Computed values

Task: estimate the r2SCAN meta-GGA result for tetragonal Li2B24C [P-4n2].
Answer: energy above hull 14 meV/atom, cohesive energy 6.02 eV/atom, states at Fermi level 0.18 per eV per atom, unenhanced Sommerfeld coefficient 11.6 mJ/(mol K²) and density 2.42 g/cm³

Task: estimate the r2SCAN meta-GGA result for La2Ag3Ga [Pmm2].
Answer: energy above hull 23 meV/atom, cohesive energy 3.63 eV/atom, states at Fermi level 0.65 per eV per atom, unenhanced Sommerfeld coefficient 9.24 mJ/(mol K²) and density 7.64 g/cm³

Q: What does r2SCAN meta-GGA give for tetragonal Sc-Hf-Al compound Sc2HfAl9 [P4/mmm]?
A: The energy above hull is 4 meV/atom, the cohesive energy is 4.36 eV/atom, the states at Fermi level is 0.30 per eV per atom, the unenhanced Sommerfeld coefficient is 8.5 mJ/(mol K²), the density is 4.18 g/cm³ and the formation energy with spin-orbit coupling is -0.462 eV/atom.

Q: What does r2SCAN meta-GGA give for ZrTi4Ru [C2/m]?
A: The energy above hull is 38 meV/atom, the cohesive energy is 5.38 eV/atom, the states at Fermi level is 0.89 per eV per atom, the unenhanced Sommerfeld coefficient is 12.66 mJ/(mol K²) and the density is 6.16 g/cm³.

Q: What does r2SCAN meta-GGA give for orthorhombic Y2RuB6 (yttrium ruthenium boride) [Pbam]?
A: The energy above hull is 0.0 meV/atom, the cohesive energy is 6.47 eV/atom, the states at Fermi level is 0.09 per eV per atom, the unenhanced Sommerfeld coefficient is 1.80 mJ/(mol K²) and the density is 5.92 g/cm³.

Task: estimate the r2SCAN meta-GGA result for cubic Y6HfS8 (yttrium hafnium sulfide) [Fm-3m].
Answer: energy above hull 50 meV/atom, cohesive energy 5.86 eV/atom, states at Fermi level 0.43 per eV per atom, unenhanced Sommerfeld coefficient 15.2 mJ/(mol K²), density 4.90 g/cm³ and formation energy with spin-orbit coupling -2.216 eV/atom

Q: What does r2SCAN meta-GGA give for Sc5Bi2Sb2 [Cmce]?
A: The energy above hull is 37 meV/atom, the cohesive energy is 4.21 eV/atom, the states at Fermi level is 0.44 per eV per atom, the unenhanced Sommerfeld coefficient is 9.27 mJ/(mol K²), the density is 6.58 g/cm³ and the formation energy with spin-orbit coupling is -0.883 eV/atom.

Q: What does r²SCAN+rVV10 give for orthorhombic Ca2LaSe3 (calcium lanthanum selenide) [Immm]?
A: The energy above hull is 53 meV/atom, the cohesive energy is 5.06 eV/atom, the states at Fermi level is 0.34 per eV per atom, the unenhanced Sommerfeld coefficient is 4.74 mJ/(mol K²) and the density is 4.75 g/cm³.

Q: What does r2SCAN meta-GGA give for orthorhombic Ba-Zn-Sn compound Ba2Zn3Sn [Fmmm]?
A: The energy above hull is 87 meV/atom, the cohesive energy is 2.35 eV/atom, the states at Fermi level is 0.43 per eV per atom, the unenhanced Sommerfeld coefficient is 6.12 mJ/(mol K²), the density is 5.40 g/cm³ and the formation energy with spin-orbit coupling is -0.395 eV/atom.

Task: estimate the r2SCAN meta-GGA result for cubic Ba-Pd-Au compound Ba2PdAu [Fm-3m].
Answer: energy above hull 40 meV/atom, cohesive energy 3.55 eV/atom, states at Fermi level 0.48 per eV per atom, unenhanced Sommerfeld coefficient 4.56 mJ/(mol K²), density 7.93 g/cm³ and formation energy with spin-orbit coupling -0.640 eV/atom

Q: What does r2SCAN meta-GGA give for Mg4AuIn3 [P4/mmm]?
A: The energy above hull is 15 meV/atom, the cohesive energy is 2.44 eV/atom, the states at Fermi level is 0.37 per eV per atom, the unenhanced Sommerfeld coefficient is 7.04 mJ/(mol K²), the density is 6.17 g/cm³ and the formation energy with spin-orbit coupling is -0.258 eV/atom.

Task: estimate the r2SCAN meta-GGA result for hexagonal Ca-Pt-Sn compound CaPtSn [P-62m].
Answer: energy above hull 42 meV/atom, cohesive energy 4.63 eV/atom, states at Fermi level 0.40 per eV per atom, unenhanced Sommerfeld coefficient 2.79 mJ/(mol K²), density 8.88 g/cm³ and formation energy with spin-orbit coupling -0.934 eV/atom

Task: estimate the r²SCAN+U+rVV10 result for Sr2Bi2CuO6 [Cccm].
Answer: energy above hull 51 meV/atom, states at Fermi level 0.09 per eV per atom, unenhanced Sommerfeld coefficient 2.3 mJ/(mol K²), density 7.20 g/cm³ and formation energy with spin-orbit coupling -1.848 eV/atom
As measured, Sr2Bi2CuO6 (Cmmm) has a density of 7.13 g/cm³ (oxygen content 6±δ). As measured, Sr2Bi2CuO6 (phase not stated) has a Sommerfeld coefficient of 10 mJ/(mol K²) (single crystal, normal state in 5 T field, approximate, oxygen content 6+y).

Task: estimate the r2SCAN meta-GGA result for antifluorite Be2B [Fm-3m].
Answer: energy above hull 106 meV/atom, cohesive energy 4.54 eV/atom, states at Fermi level 0.24 per eV per atom, unenhanced Sommerfeld coefficient 1.68 mJ/(mol K²) and density 2.01 g/cm³
As measured, it has a density of 1.89 g/cm³ (cubic).

Task: estimate the r2SCAN meta-GGA result for monoclinic Fe-Co compound FeCo2 [C2/m].
Answer: energy above hull 27 meV/atom, cohesive energy 4.83 eV/atom, states at Fermi level 0.67 per eV per atom, unenhanced Sommerfeld coefficient 4.74 mJ/(mol K²) and density 8.54 g/cm³

Task: estimate the r²SCAN+rVV10 result for orthorhombic La5Bi4Te (lanthanum bismuth telluride) [Immm].
Answer: energy above hull 3 meV/atom, cohesive energy 4.82 eV/atom, states at Fermi level 0.29 per eV per atom, unenhanced Sommerfeld coefficient 6.9 mJ/(mol K²), density 7.69 g/cm³ and formation energy with spin-orbit coupling -1.421 eV/atom

Q: What does r2SCAN meta-GGA give for orthorhombic Ti2VB4 (titanium vanadium boride) [Immm]?
A: The energy above hull is 101 meV/atom, the cohesive energy is 6.44 eV/atom, the states at Fermi level is 0.35 per eV per atom, the unenhanced Sommerfeld coefficient is 5.88 mJ/(mol K²) and the density is 4.85 g/cm³.

Q: What does r2SCAN meta-GGA give for monoclinic Pd-Ag-Bi compound Pd3AgBi [P21/m]?
A: The energy above hull is 24 meV/atom, the cohesive energy is 3.67 eV/atom, the states at Fermi level is 0.43 per eV per atom, the unenhanced Sommerfeld coefficient is 5.00 mJ/(mol K²), the density is 12.2 g/cm³ and the formation energy with spin-orbit coupling is -0.134 eV/atom.

Q: What does r2SCAN meta-GGA give for monoclinic Ca-Pt-Zn compound Ca3Pt2Zn4 [C2/m]?
A: The energy above hull is 73 meV/atom, the cohesive energy is 3.22 eV/atom, the states at Fermi level is 0.46 per eV per atom, the unenhanced Sommerfeld coefficient is 9.72 mJ/(mol K²), the density is 6.84 g/cm³ and the formation energy with spin-orbit coupling is -0.592 eV/atom.

Q: What does r2SCAN meta-GGA give for rhombohedral IrO3 (iridium trioxide) [R-3c]?
A: The energy above hull is 110 meV/atom, the cohesive energy is 4.52 eV/atom, the states at Fermi level is 0.44 per eV per atom, the unenhanced Sommerfeld coefficient is 4.16 mJ/(mol K²), the density is 9.37 g/cm³ and the formation energy with spin-orbit coupling is -0.637 eV/atom.

Q: What does r2SCAN meta-GGA give for monoclinic Nb3NiSi3 (niobium nickel silicide) [C2/m]?
A: The energy above hull is 42 meV/atom, the cohesive energy is 6.11 eV/atom, the states at Fermi level is 0.49 per eV per atom, the unenhanced Sommerfeld coefficient is 8.05 mJ/(mol K²) and the density is 6.89 g/cm³.

Q: What does r2SCAN meta-GGA give for tetragonal V-W-Ir compound V2WIr3 [P4/mmm]?
A: The energy above hull is 41 meV/atom, the cohesive energy is 6.91 eV/atom, the states at Fermi level is 0.85 per eV per atom, the unenhanced Sommerfeld coefficient is 12.00 mJ/(mol K²), the density is 16.96 g/cm³ and the formation energy with spin-orbit coupling is -0.458 eV/atom.

Task: estimate the r2SCAN meta-GGA result for hexagonal Hf-Rh-Pd-Ga compound Hf3RhPd2Ga3 [P-6].
Answer: energy above hull 0.0 meV/atom, cohesive energy 5.40 eV/atom, states at Fermi level 0.22 per eV per atom, unenhanced Sommerfeld coefficient 4.68 mJ/(mol K²), density 11.6 g/cm³ and formation energy with spin-orbit coupling -0.813 eV/atom

Q: What does r²SCAN+U+rVV10 give for Ag2MnAuBr6 [R3]?
A: The energy above hull is 86 meV/atom, the states at Fermi level is 0.65 per eV per atom, the unenhanced Sommerfeld coefficient is 15.3 mJ/(mol K²), the density is 5.99 g/cm³ and the formation energy with spin-orbit coupling is -0.519 eV/atom.

Q: What does r2SCAN meta-GGA give for tetragonal Ir-Zn compound Ir4Zn [I4/m]?
A: The energy above hull is 29 meV/atom, the cohesive energy is 6.06 eV/atom, the states at Fermi level is 0.49 per eV per atom, the unenhanced Sommerfeld coefficient is 5.80 mJ/(mol K²), the density is 19.73 g/cm³ and the formation energy with spin-orbit coupling is -0.066 eV/atom.

Q: What does r2SCAN meta-GGA give for rhombohedral Dy2Fe17C3 (dysprosium iron carbide) [R-3m]?
A: The energy above hull is 46 meV/atom, the states at Fermi level is 0.51 per eV per atom, the unenhanced Sommerfeld coefficient is 26.6 mJ/(mol K²), the density is 7.95 g/cm³ and the net moment without 4f moments is 41.85 μB per formula unit.

Q: What does r2SCAN meta-GGA give for BaIr8P4 [I4/m]?
A: The energy above hull is 29 meV/atom, the cohesive energy is 6.16 eV/atom, the states at Fermi level is 0.35 per eV per atom, the unenhanced Sommerfeld coefficient is 10.8 mJ/(mol K²), the density is 13.98 g/cm³ and the formation energy with spin-orbit coupling is -0.560 eV/atom.

Task: estimate the r2SCAN meta-GGA result for tetragonal Mg2RhSi2 (magnesium rhodium silicide) [P4/mbm].
Answer: energy above hull 34 meV/atom, cohesive energy 4.11 eV/atom, states at Fermi level 0.17 per eV per atom, unenhanced Sommerfeld coefficient 2.00 mJ/(mol K²) and density 4.28 g/cm³

Task: estimate the r2SCAN meta-GGA result for Ba3Zn2Sn7 [Cmmm].
Answer: energy above hull 95 meV/atom, cohesive energy 3.10 eV/atom, states at Fermi level 0.36 per eV per atom, unenhanced Sommerfeld coefficient 10.1 mJ/(mol K²), density 6.38 g/cm³ and formation energy with spin-orbit coupling -0.450 eV/atom

Q: What does r2SCAN meta-GGA give for cubic Hf3Al3C (hafnium aluminum carbide) [Fd-3m]?
A: The energy above hull is 84 meV/atom, the cohesive energy is 5.94 eV/atom, the states at Fermi level is 0.66 per eV per atom, the unenhanced Sommerfeld coefficient is 10.92 mJ/(mol K²), the density is 9.10 g/cm³ and the formation energy with spin-orbit coupling is -0.594 eV/atom.

Q: What does r2SCAN meta-GGA give for orthorhombic ScRh2Si (scandium rhodium silicide) [Cmcm]?
A: The energy above hull is 43 meV/atom, the cohesive energy is 5.92 eV/atom, the states at Fermi level is 0.43 per eV per atom, the unenhanced Sommerfeld coefficient is 4.08 mJ/(mol K²) and the density is 7.77 g/cm³.

Task: estimate the r2SCAN meta-GGA result for antiperovskite tetramanganese nitride (Mn4N) [Pm-3m].
Answer: energy above hull 0.0 meV/atom, cohesive energy 3.85 eV/atom, states at Fermi level 0.44 per eV per atom, unenhanced Sommerfeld coefficient 5.20 mJ/(mol K²) and density 6.19 g/cm³
Measurements on it find a density of 6.76 g/cm³ (X-ray).